formula  symmetry  theory  result
Sr3Sn5  Cmcm  HSE06  unit cell volume 1015 Å³; number of atoms in the cell 32
AlPd6Te  P4/mmm  optB88-vdW  unit cell volume (8 atoms) 130.5 Å³; volume per atom 16.31 Å³